r²SCAN+U predicts that CaMg30MnO32 (space group P4/mmm) has an effective density of states in the valence band at room temperature of 1.7e+20 cm⁻³, an energy separation to the next valence band of the same spin of 0.62 eV and a magnitude of the VBM offset between spin channels of 2.50 eV.
r²SCAN+U gives Ba4FeO12Pu3 (space group No. 2) an effective density of states in the valence band at room temperature of 3e+20 cm⁻³, an energy separation to the next valence band of the same spin of 0.00 eV and a magnitude of the VBM offset between spin channels of 0.30 eV.
r²SCAN predicts that AgCr4GaSe8 (space group No. 216) has an effective density of states in the valence band at room temperature of 2.1e+20 cm⁻³, an energy separation to the next valence band of the same spin of 0.00 eV and a magnitude of the VBM offset between spin channels of 0.01 eV.
r²SCAN gives Ag3F8V (space group No. 21) an effective density of states in the valence band at room temperature of 8.4e+19 cm⁻³, an energy separation to the next valence band of the same spin of 0.09 eV and a magnitude of the VBM offset between spin channels of 0.04 eV.
r²SCAN+rVV10 predicts that C7H4EuO5P (space group No. 33) has an effective density of states in the valence band at room temperature of 4.1e+20 cm⁻³, an energy separation to the next valence band of the same spin of 0.00 eV and a magnitude of the VBM offset between spin channels of 0.00 eV.
r²SCAN+U predicts that Cs2F12Mg3Mo (space group No. 12) has an effective density of states in the valence band at room temperature of 1.3e+21 cm⁻³, an energy separation to the next valence band of the same spin of 0.10 eV and a magnitude of the VBM offset between spin channels of 1.06 eV.
r²SCAN+U+rVV10 gives Cl6MoRb (space group No. 15) an effective density of states in the valence band at room temperature of 7e+19 cm⁻³, an energy separation to the next valence band of the same spin of 0.17 eV and a magnitude of the VBM offset between spin channels of 0.64 eV.
r²SCAN gives AsCrSe (space group No. 198) an effective density of states in the valence band at room temperature of 5.1e+19 cm⁻³, an energy separation to the next valence band of the same spin of 0.10 eV and a magnitude of the VBM offset between spin channels of 0.07 eV.
r²SCAN gives CeN2PaTe (space group No. 107) an effective density of states in the valence band at room temperature of 3.1e+21 cm⁻³, an energy separation to the next valence band of the same spin of 1.26 eV and a magnitude of the VBM offset between spin channels of 1.31 eV.
r²SCAN+rVV10 gives MgPu2Rb2S6 (space group No. 12) an effective density of states in the valence band at room temperature of 9.3e+19 cm⁻³, an energy separation to the next valence band of the same spin of 0.24 eV and a magnitude of the VBM offset between spin channels of 0.83 eV.
r²SCAN+U+rVV10 predicts that NiH2P2O6·6H2O (space group P21/c) has an effective density of states in the valence band at room temperature of 9.9e+20 cm⁻³, an energy separation to the next valence band of the same spin of 0.00 eV and a magnitude of the VBM offset between spin channels of 0.20 eV.
r²SCAN+rVV10 predicts that CsLiPuS3 (space group No. 11) has an effective density of states in the valence band at room temperature of 1.1e+20 cm⁻³, an energy separation to the next valence band of the same spin of 0.01 eV and a magnitude of the VBM offset between spin channels of 0.56 eV.
r²SCAN predicts that O6PuSr3 (space group No. 148) has an effective density of states in the valence band at room temperature of 5.4e+20 cm⁻³, an energy separation to the next valence band of the same spin of 0.01 eV and a magnitude of the VBM offset between spin channels of 1.35 eV.
r²SCAN predicts that BeCsF6Gd (space group No. 11) has an effective density of states in the valence band at room temperature of 1.5e+21 cm⁻³, an energy separation to the next valence band of the same spin of 0.00 eV and a magnitude of the VBM offset between spin channels of 0.20 eV.
r²SCAN predicts that Cs2F12PuZn3 (space group No. 166) has an effective density of states in the valence band at room temperature of 1.4e+20 cm⁻³, an energy separation to the next valence band of the same spin of 0.72 eV and a magnitude of the VBM offset between spin channels of 0.00 eV.
r²SCAN+rVV10 predicts that C20H20Cu5N6O14 (space group No. 2) has an effective density of states in the valence band at room temperature of 1.4e+21 cm⁻³, an energy separation to the next valence band of the same spin of 0.06 eV and a magnitude of the VBM offset between spin channels of 0.08 eV.
r²SCAN+U predicts that CrF6KNa2 (space group No. 14) has an effective density of states in the valence band at room temperature of 2.2e+21 cm⁻³, an energy separation to the next valence band of the same spin of 0.00 eV and a magnitude of the VBM offset between spin channels of 2.30 eV.
r²SCAN+U predicts that F2O4V3 (space group No. 7) has an effective density of states in the valence band at room temperature of 3.2e+20 cm⁻³, an energy separation to the next valence band of the same spin of 0.00 eV and a magnitude of the VBM offset between spin channels of 2.09 eV.
r²SCAN+U predicts that Al9B2CrO18 (space group No. 1) has an effective density of states in the valence band at room temperature of 5e+20 cm⁻³, an energy separation to the next valence band of the same spin of 0.10 eV and a magnitude of the VBM offset between spin channels of 1.24 eV.
r²SCAN+rVV10 predicts that Br5NpPu (space group No. 11) has an effective density of states in the valence band at room temperature of 2e+20 cm⁻³ and an energy separation to the next valence band of the same spin of 0.00 eV.
r²SCAN predicts that B6Ba7O18Rh (space group No. 148) has an effective density of states in the valence band at room temperature of 5.8e+20 cm⁻³, an energy separation to the next valence band of the same spin of 0.16 eV and a magnitude of the VBM offset between spin channels of 0.16 eV.
r²SCAN+U gives CaF6MnRb2 (space group No. 225) an effective density of states in the valence band at room temperature of 1.6e+21 cm⁻³ and an energy separation to the next valence band of the same spin of 0.00 eV.
r²SCAN+U gives O12P4V (space group No. 4) an effective density of states in the valence band at room temperature of 2.9e+20 cm⁻³, an energy separation to the next valence band of the same spin of 0.00 eV and a magnitude of the VBM offset between spin channels of 0.70 eV.
r²SCAN+rVV10 predicts that Cl6CsNpRb (space group No. 163) has an effective density of states in the valence band at room temperature of 1.7e+21 cm⁻³, an energy separation to the next valence band of the same spin of 0.00 eV and a magnitude of the VBM offset between spin channels of 0.99 eV.